First-principles data

Zr2PbC MAX phase, compare: elements | RPBE | RPBE equilibrium volume: 19.22 Å³/atom | E_form (GGA-RPBE): -0.650 eV atom⁻¹
LaRuGe (P4/nmm), compare: mixture | RPBE | RPBE equilibrium volume: 22.97 Å³/atom | E_form (GGA-RPBE): -0.667 eV atom⁻¹